Calculated properties

formula  space group  functional  four-phonon contribution to the total scattering rate of heat-carrying phonons at 600 K (BTE, r2SCAN+U) [%]
tetragonal lanthanum vanadate  I4₁/amd, no. 141  r2SCAN+U  13.2